According to r2SCAN+rVV10, CuHgCdAlTe4 (I-4) has a mass per unit volume of 6.20 g/cm^3, an energy relative to competing phases of 11 meV/atom and a cohesive energy (E_coh) of 2.85 eV per atom.

At the G₀W₀@r2SCAN level, trigonal In2 Ni2 Ti1 (P-3m1) shows a G0W0 quasiparticle lifetime of electrons 2 eV above the Fermi level of 2.7 fs, a single-shot GW inelastic MFP of excited electrons at 2 eV of 1.4 nm, a single-shot GW inelastic MFP of excited electrons at 5 eV of 1.1 nm, a quasihole lifetime at 2 eV from one-shot GW of 9.5 fs and a hot-hole inelastic mean free path λ_h at 2 eV from one-shot GW of 1.2 nm.

At the r2SCAN+rVV10 level, La3CAs (Cmcm) shows a mean Bader charge on lanthanum atoms of 1.24 e, a mean Bader charge on carbon atoms of -1.99 e and a mean Bader charge on arsenic atoms of -1.73 e.

At the DFT (r2SCAN) level, tetragonal Ge1 Sc3 Te1 (P4/nmm) shows a mass per unit volume of 4.96 g/cm^3, an energy relative to competing phases of 41 meV/atom, a cohesive energy (E_coh) of 4.64 eV per atom and a DOS at the Fermi level of 0.64 per eV per atom.

According to DFT (r2SCAN), hexagonal Cu1 Ni6 Ta1 (P-6m2) has a Drude plasma energy ħΩ_p of 2.47 eV, a root-mean-square Fermi velocity of 2.10 ×10⁵ m/s, a ρ_0λ product of 20.2 ×10⁻¹⁶ Ω m², a minimum plasma frequency of 2.46 eV, a largest principal plasma frequency of 2.49 eV and a resistivity–mean free path product along the best axis of 18.0 ×10⁻¹⁶ Ω m².

According to r2SCAN+rVV10, rhombohedral Br8 Li3 Mg1 Na3 (R-3m) has an E_above_hull of 8 meV/atom, a cohesive energy (E_coh) of 3.21 eV per atom and a mass per unit volume of 3.47 g/cm^3.

According to DFT (r2SCAN), hexagonal Al3 Au1 Ir1 Ni1 Zr3 (P-6) has an imaginary part of the interband dielectric function at 3 eV of 15 and an imaginary part of the interband dielectric function at 5 eV of 9.8.

At the vdW-DF level, rhombohedral Hf1 I6 Rb2 (R-3) shows a theoretical energy band gap of 2.17 eV.